{"compound": "CsCdInTe3", "space_group": "C2/c", "method": "LAK", "cell volume V [Å³]": 4153, "number of formula units Z": 16}
{"compound": "Na2TcBr6", "space_group": "P21/c", "method": "r²SCAN+rVV10", "cell volume V (18 atoms) [Å³]": 488.0}
{"compound": "BaRu2Sb2", "space_group": "I4/mmm", "method": "DFT-r2SCAN", "cell volume V [Å³]": 246.4, "number of formula units Z": 2, "volume per atom [Å³]": 24.64}
{"compound": "In5AlN6", "space_group": "P-4m2", "method": "DFT-PBEsol", "cell volume V (Z = 1) [Å³]": 174.6}
{"compound": "CsRbY2Se4", "space_group": "P-6m2", "method": "DFT-HSE06", "cell volume V [Å³]": 252.1, "number of atoms in the cell": 8}
{"compound": "NiCrO4", "space_group": "P2/c", "method": "r²SCAN+rVV10", "cell volume V (12 atoms) [Å³]": 110.8}
{"compound": "Ga2AlSb3", "space_group": "I-4m2", "method": "PET-OMAD-S+D3(BJ) (machine-learned potential)", "cell volume V (Z = 2) [Å³]": 332.9}
{"compound": "LaRu", "space_group": "Pm-3m", "method": "r²SCAN+rVV10", "cell volume V [Å³]": 44.08, "number of formula units Z": 1}
{"compound": "Sc8AlInSe2S4", "space_group": "C2/m", "method": "DFT-PBEsol", "cell volume V (32 atoms) [Å³]": 607.6}
{"compound": "TiCr2NbO8", "space_group": "C222", "method": "DFT-PBEsol", "cell volume V (Z = 2) [Å³]": 271.6}
{"compound": "zinc blende gallium bismuthide", "method": "DFT-HSE06", "cell volume V (8 atoms) [Å³]": 256.5}
{"compound": "Li2Ta2SeTe3", "space_group": "P3m1", "method": "DFT-r2SCAN", "cell volume V (8 atoms) [Å³]": 172.5}
{"compound": "zinc germanium nitride", "space_group": "R3m", "method": "SevenNet-0 (machine-learned potential)", "cell volume V (hexagonal axes, 12 atoms) [Å³]": 143.4}
{"compound": "Th2O3Te", "space_group": "P4/nmm", "method": "DFT-r2SCAN", "cell volume V (12 atoms) [Å³]": 234.7}
{"compound": "BiSbO3", "space_group": "P21/m", "method": "r²SCAN+rVV10", "cell volume V (Z = 2) [Å³]": 171.2}
{"compound": "RbO3Br", "space_group": "R3m", "method": "optB88-vdW", "cell volume V (hexagonal axes, Z = 3) [Å³]": 267.1}
{"compound": "AlGaNP", "space_group": "P1", "method": "r²SCAN+D3(BJ)", "cell volume V [Å³]": 180.9, "number of formula units Z": 3}
{"compound": "SiAs2O7", "space_group": "P63/m", "method": "DFT-PBE", "cell volume V (Z = 2) [Å³]": 268.9, "volume per atom [Å³]": 13.44}
{"compound": "Li3PaV2Te6", "space_group": "C2/m", "method": "r²SCAN+rVV10", "cell volume V [Å³]": 603.4, "number of formula units Z": 2}
{"compound": "ScNi3Be", "space_group": "Pm-3m", "method": "DFT-r2SCAN", "cell volume V [Å³]": 61.15, "number of atoms in the cell": 5}
{"compound": "In4SnTe4", "space_group": "I-4", "method": "r²SCAN+rVV10", "cell volume V [Å³]": 646.0, "number of atoms in the cell": 18, "volume per atom [Å³]": 35.89}
{"compound": "KCoO2", "space_group": "P4/nmm", "method": "r²SCAN+U", "cell volume V [Å³]": 114.2, "number of formula units Z": 2, "volume per atom [Å³]": 14.27}
{"compound": "marcasite-type RuAs2", "space_group": "Pnnm", "method": "DFT-PBE", "cell volume V [Å³]": 103.0, "number of atoms in the cell": 6}
{"compound": "chalcopyrite silver aluminum telluride", "method": "AM05", "cell volume V (16 atoms) [Å³]": 483.0}